{"formula": "BaIn2Te2S2", "sg": "#66", "xc": "r2SCAN+rVV10", "electrons per atom (filled shells, Ba 5p)": 6.0, "band centre from the valence band top (filled shells, Ba 5p) [eV]": -12.51, "electrons per atom (filled shells, In 5s)": 1.0, "band centre from the valence band top (filled shells, In 5s) [eV]": -5.53, "electrons per atom (filled shells, In 5p)": 1.6, "electrons per atom (filled shells, Te 5s)": 1.7}
{"formula": "V3WTe7Se", "sg": "#160", "xc": "r2SCAN+rVV10", "electrons per atom (filled shells, Te 5p)": 4.2, "band centre from the Fermi level (filled shells, Te 5p) [eV]": -2.98, "electrons per atom (filled shells, Se 4p)": 4.5, "band centre from the Fermi level (filled shells, Se 4p) [eV]": -3.24}
{"formula": "calcium platinum aluminum germanide (Ca2Pt4Al3Ge)", "sg": "#115", "xc": "r²SCAN", "electrons per atom (filled shells, Pt 5d)": 9.1, "band centre from the Fermi level (filled shells, Pt 5d) [eV]": -3.95, "electrons per atom (filled shells, Al 3p)": 2.3, "band centre from the Fermi level (filled shells, Al 3p) [eV]": -3.59, "electrons per atom (filled shells, Ge 4s)": 1.4, "band centre from the Fermi level (filled shells, Ge 4s) [eV]": -9.15}
{"formula": "Cs2CaCdBi2", "sg": "P-4m2", "xc": "r2SCAN+rVV10", "electrons per atom (filled shells, Cs 5p)": 6.0, "band centre from the valence band top (filled shells, Cs 5p) [eV]": -9.44, "electrons per atom (filled shells, Cd 4d)": 10, "band centre from the valence band top (filled shells, Cd 4d) [eV]": -8.36, "electrons per atom (filled shells, Bi 6s)": 1.8, "band centre from the valence band top (filled shells, Bi 6s) [eV]": -9.83}